Calculations on amorphous tantalum-nickel (73 at.% Ta and 27 at.% Ni) with r2SCAN (remark: a learned potential made the glass; some cells are partly ordered) yield an electronic DOS g(E<sub>F</sub>) of 0.85 per eV per atom and an unrenormalised electronic heat capacity coefficient of 2.4 ×10⁻⁴ k_B/K per atom.
Calculations on Hf3Ru4P4 [Immm] with r2SCAN yield a distance to the convex hull of 66 meV per atom, a cohesive energy of 6.25 eV/atom, an electronic DOS g(E<sub>F</sub>) of 0.41 per eV per atom, a bare linear specific-heat coefficient γ<sub>b</sub> of 10.7 mJ/(mol K²), a crystal density of 10.85 g/cm³ and a ΔH<sub>f</sub> (incl. SOC) of -0.996 eV/atom.
With r2SCAN, we obtain for MnPF [P-1] a vibrational entropy at 50 K of 6.3 J/(mol K), a vibrational entropy at 100 K of 22.5 J/(mol K), a vibrational entropy at 200 K of 55.5 J/(mol K), a vibrational entropy at 298 K of 80.4 J/(mol K), a vibrational entropy at 600 K of 129.6 J/(mol K) and a vibrational entropy at 1000 K of 167.1 J/(mol K).
With r²SCAN+rVV10, we obtain for Ba<sub>2</sub>SrBiN [P4/mmm] a distance to the convex hull of 62 meV per atom, a cohesive energy of 3.78 eV/atom, an electronic DOS g(E<sub>F</sub>) of 0.03 per eV per atom, a bare linear specific-heat coefficient γ<sub>b</sub> of 0.40 mJ/(mol K²), a crystal density of 6.11 g/cm³ and a ΔH<sub>f</sub> (incl. SOC) of -1.021 eV/atom.